At the r²SCAN+rVV10 level, K2EuSiSe5 (space group P21/c) shows a conventional cell volume (Z = 4) of 1002 Å³.
At the GGA-PBE level, La₂TiFeO₆ (space group P4/mmm, #123) shows a unit cell volume (10 atoms) of 121.9 Å³.
According to GGA-PBEsol, Li₂HgSiS₂Se₂ (space group Aem2, #39) has a unit-cell volume of 709.8 Å³ and a number of atoms in the cell of 32.
At the vdW-DF3-opt2 level, Cs₂NaGaAs₂ (space group Ibam, #72) shows a unit cell volume of 741.1 Å³ and a number of formula units Z of 4.
At the GGA-PBEsol level, fluorite-type AuIn₂ shows a cell volume V of 278.7 Å³ and a number of atoms in the cell of 12.
According to GGA-PBE, LiPdGa₂ (space group Fm3̄m, #225) has a unit cell volume of 237.2 Å³ and a number of atoms in the cell of 16.
According to r²SCAN, CuSb (space group P6₃/mmc, #194) has a unit cell volume of 77.08 Å³, a number of atoms in the cell of 4 and a volume per atom of 19.27 Å³.
According to HSE, Au₂InGaTe₄ (space group I4̄2m, #121) has a unit-cell volume (16 atoms) of 506.4 Å³ and a volume per atom of 31.65 Å³.
At the r²SCAN level, TaWRu₃ (space group Cmcm, #63) shows a cell volume of 305.5 Å³, a number of formula units Z of 4 and a volume per atom of 15.27 Å³.
At the GGA-PBE level, Pb2Ti2P3Cl3 (space group P-6m2) shows a unit cell volume (10 atoms) of 213.0 Å³.
According to r²SCAN, Si₃C (space group P4̄m2, #115) has a volume of the unit cell of 58.80 Å³, a number of formula units Z of 1 and a volume per atom of 14.70 Å³.
At the GGA-PBE level, MoNi₉ (space group P1̄, #2) shows a cell volume V (10 atoms) of 112.8 Å³.
At the GGA-PBEsol level, Ge₃SnTi₂O₉ (space group P4/mmm, #123) shows a cell volume V of 181.3 Å³ and a number of atoms in the cell of 15.
According to r²SCAN, MgWSiN₄ (space group R3, #146) has a unit cell volume (hexagonal axes, Z = 18) of 1678 Å³.
According to TPSS, cubic perovskite cesium germanium iodide has a volume of the conventional unit cell of 210.0 Å³ and a number of atoms in the cell of 5.
According to r²SCAN, Ag2GaAlTe4 (space group I-42m) has a unit cell volume of 491.5 Å³ and a number of atoms in the cell of 16.
According to PBE0-1/3, In₅P₂Sb₃ (space group R3m, #160) has a unit cell volume (hexagonal axes) of 920.5 Å³ and a number of formula units Z of 3.
According to PET-OMat-S (machine-learned potential), YIn₅N₆ (space group C2/m, #12) has a volume of the unit cell of 320.5 Å³, a number of atoms in the cell of 24 and a volume per atom of 13.35 Å³.
At the PET-OMat-S (machine-learned potential) level, L12 Pd₃Sn shows a cell volume V of 65.90 Å³, a number of formula units Z of 1 and a volume per atom of 16.48 Å³.
According to PET-MAD-S 1.6 (machine-learned potential), ZrHfSiGe (space group Pmm2, #25) has a cell volume V of 147.2 Å³, a number of formula units Z of 2 and a volume per atom of 18.39 Å³.
According to vdW-DF3-opt1, KInTe₂ (space group I4̄m2, #119) has a unit cell volume of 282.0 Å³, a number of formula units Z of 2 and a volume per atom of 35.25 Å³.
According to HSE, SrEuCu₄O₈ (space group I4̄m2, #119) has a unit cell volume (Z = 2) of 369.0 Å³ and a volume per atom of 13.18 Å³.
According to GGA-PBE, InAuO (space group Cmme, #67) has a cell volume of 259.1 Å³ and a number of formula units Z of 4.
According to GGA-PBEsol, Ga3AlN2As2 (space group Cmm2) has a conventional cell volume of 259.3 Å³ and a number of formula units Z of 2.
At the r²SCAN+U+rVV10 level, Mn3H4As2O8 (space group P-3) shows a unit-cell volume (51 atoms) of 612.5 Å³.
According to MACE-MPA-0 (machine-learned potential), PbZrSe₃ (space group Pm3̄m, #221) has a unit-cell volume (5 atoms) of 142.4 Å³.
At the r²SCAN+D3(BJ) level, wurtzite-derived Mg₂SbN₃ shows a unit-cell volume of 319.8 Å³, a number of formula units Z of 4 and a volume per atom of 13.32 Å³.
At the r²SCAN level, YSc₂Ni₃ (space group P4/mmm, #123) shows a volume of the unit cell of 100.2 Å³, a number of formula units Z of 1 and a volume per atom of 16.71 Å³.
At the DFT-LDA level, Co₂PCl (space group R3m, #160) (remark: doubtful: it relaxed to a cell whose proportions differ from the given one's by over 8%) shows a unit cell volume (hexagonal axes, 12 atoms) of 179.8 Å³ and a volume per atom of 14.98 Å³.
At the r²SCAN level, Li₂Co₄O₅ (space group I4̄m2, #119) shows a volume of the unit cell (22 atoms) of 230.3 Å³.
According to GGA-PBEsol, HfNb₃Rh₁₂ (space group Im3̄m, #229) has a unit cell volume (Z = 2) of 459.0 Å³.
At the GGA-PBE level, tetragonal SrC2 (space group I4/mmm) shows a unit cell volume (Z = 2) of 116.1 Å³.